First-principles data

cubic niobium-germanium (Nb₃Ge) (space group Pm3̄m) / PET-OMat-S (machine-learned potential) / volume of the conventional unit cell 69.66 Å³ / number of formula units Z 1